| crystal | space group | method | unit-cell volume (6 atoms) [Å³] |
|---|---|---|---|
| hexagonal AgC₂KMo₂ | No. 187 | DFT-PBEsol | 90.49 |